First-principles data

Task: estimate the r2SCAN result for Y3Pt12Sn in P4/mmm.
Answer: ε_1 at 633 nm 15 and ε_2 at 633 nm 25

Task: estimate the r2SCAN result for HfNbZn2 in P4/mmm.
Answer: ε_1 at 633 nm 1.5 and ε_2 at 633 nm 14

Q: What does r2SCAN+rVV10 give for CuAu2GeTe4 in I-4?
A: The ε_1 at 633 nm is 3.6 and the ε_2 at 633 nm is 5.7.

Task: estimate the r2SCAN result for YMg4Ga2 in P4_2/mnm.
Answer: ε_1 at 633 nm -7.8 and ε_2 at 633 nm 23

Task: estimate the r2SCAN result for Ba5AgGa2 in I4/mcm.
Answer: ε_1 at 633 nm -7.8 and ε_2 at 633 nm 9.9

Q: What does r2SCAN give for HfNiP in P6_3/mmc?
A: The ε_1 at 633 nm is 6.4 and the ε_2 at 633 nm is 14.

Q: What does r2SCAN give for In2GaSn2 in C2/m?
A: The ε_1 at 633 nm is -46 and the ε_2 at 633 nm is 21.